First-principles data

Crystal; Symmetry; Method; Bulk modulus [GPa]
Sc5O7; No. 12; r2SCAN meta-GGA; 193